First-principles data

| Crystal | Symmetry | Functional | Net moment [μB/formula unit] |
|---|---|---|---|
| Nb₂CoRh | P4/mmm | DFT (r2SCAN) | 0.00 |